{"compound": "TiMo2C3", "space_group": "P6_3/mmc, #194", "method": "r2SCAN", "magnetic moment [μB/formula unit]": 0.00}
{"compound": "GdY3S3", "space_group": "Pm-3m, #221", "method": "r2SCAN", "magnetic moment [μB/formula unit]": 0.00}
{"compound": "orthorhombic SiAs2", "space_group": "Pbam, #55", "method": "r2SCAN+rVV10", "magnetic moment [μB/formula unit]": 0.00}
{"compound": "BiSeCl", "space_group": "Pnma, #62", "method": "r2SCAN+rVV10", "magnetic moment [μB/formula unit]": 0.00}
{"compound": "BaCdSbF", "space_group": "P4/nmm, #129", "method": "r2SCAN+rVV10", "magnetic moment [μB/formula unit]": 0.00}
{"compound": "MnPdTeO6", "space_group": "P312", "method": "r2SCAN+U", "magnetic moment [μB/formula unit]": 0.00}
{"compound": "FeF4", "space_group": "I4/mmm, #139", "method": "r2SCAN+U", "magnetic moment [μB/formula unit]": 0.00}
{"compound": "NaV2O4", "space_group": "Pmc2_1, #26", "method": "r2SCAN+U", "magnetic moment [μB/formula unit]": 3.00}
{"compound": "TiBi2", "space_group": "Fddd, #70", "method": "r2SCAN", "magnetic moment [μB/formula unit]": 0.00}
{"compound": "Mg2Ga2TeS4", "space_group": "P-3m1, #164", "method": "rev-vdW-DF2", "magnetic moment [μB/formula unit]": 0.00}
{"compound": "Cs2CaF4", "space_group": "I4/mmm", "method": "r2SCAN+rVV10", "magnetic moment [μB/formula unit]": 0.00}
{"compound": "BeSe", "space_group": "P4_2/mnm, #136", "method": "HSEsol", "magnetic moment [μB/formula unit]": 0.00}
{"compound": "PdSeO3", "space_group": "P21/m", "method": "PBE", "magnetic moment [μB/formula unit]": 0.00}
{"compound": "L10 PdNi", "space_group": "P4/mmm, #123", "method": "PBE", "magnetic moment [μB/formula unit]": 1.06}
{"compound": "Pt7CrN16", "space_group": "R-3, #148", "method": "r2SCAN", "magnetic moment [μB/formula unit]": 2.84}
{"compound": "ZrFeH", "space_group": "Pmma, #51", "method": "r2SCAN", "remark": "another spin order may be lower", "magnetic moment [μB/formula unit]": 1.07}
{"compound": "zinc-blende ZnSe", "space_group": "F-43m", "method": "r2SCAN", "magnetic moment [μB/formula unit]": 0.00}
{"compound": "La2Si2O7", "space_group": "C2/m", "method": "r2SCAN+rVV10", "magnetic moment [μB/formula unit]": 0.00}
{"compound": "K4Nb4V2O17", "space_group": "P3m1", "method": "r2SCAN", "magnetic moment [μB/formula unit]": 0.00}
{"compound": "Mn2Ni4InSn", "space_group": "I41/amd", "method": "r2SCAN", "magnetic moment [μB/formula unit]": 9.2}
{"compound": "BaSrYH7", "space_group": "Cm, #8", "method": "r2SCAN+rVV10", "magnetic moment [μB/formula unit]": 0.00}
{"compound": "BaMg5Sb4", "space_group": "P-3m1, #164", "method": "r2SCAN+rVV10", "magnetic moment [μB/formula unit]": 0.00}
{"compound": "Ra3IBr5", "space_group": "Amm2, #38", "method": "r2SCAN+rVV10", "magnetic moment [μB/formula unit]": 0.00}
{"compound": "Hf6Ni16Ge7", "space_group": "Fm-3m", "method": "r2SCAN", "magnetic moment [μB/formula unit]": 0.00}
{"compound": "Fe8B3C", "space_group": "P422, #89", "method": "r2SCAN", "remark": "another spin order may be lower", "magnetic moment [μB/formula unit]": 18.41}
{"compound": "Ag6AuSc5(SeO4)12", "space_group": "C2/m", "method": "HSEsol", "magnetic moment [μB/formula unit]": 0.00}
{"compound": "CaLaScO4", "space_group": "C2/m", "method": "PBE", "magnetic moment [μB/formula unit]": 0.00}
{"compound": "Mo2Mn3Si", "space_group": "R-3m, #166", "method": "r2SCAN+rVV10", "remark": "other calculations of this phase find no net moment", "magnetic moment [μB/formula unit]": 5.06}
{"compound": "AlSiCN", "space_group": "P3m1, #156", "method": "r2SCAN+rVV10", "magnetic moment [μB/formula unit]": 0.00}
{"compound": "PtSe", "space_group": "R-3m, #166", "method": "rev-vdW-DF2", "magnetic moment [μB/formula unit]": 0.00}
{"compound": "PdNiV", "space_group": "P4/nmm, #129", "method": "BLYP", "remark": "another spin order may be lower", "magnetic moment [μB/formula unit]": 1.00}
{"compound": "KLiFeO2", "space_group": "Cccm, #66", "method": "r2SCAN", "magnetic moment [μB/formula unit]": 0.00}